Calculated properties

ordered Fe3Ge0.5Si0.5 in #123 was studied in GGA-PBEsol, where its electronic mean free path λ at T = 300 K weighted by contribution to the current equals 14 nm and its spin polarisation of the current towards the majority spin equals 37 %.
Within GGA-PBEsol, AuCrTe4 in #10 is found to have an electronic mean free path λ at T = 300 K weighted by contribution to the current of 8.7 nm and a magnitude of the current spin polarization of 0.0 %.
cubic Laves phase HfFe2 was studied in GGA-PBEsol, where its electronic mean free path λ at T = 300 K weighted by contribution to the current equals 6.0 nm and its spin polarisation of the current towards the majority spin equals 11 %.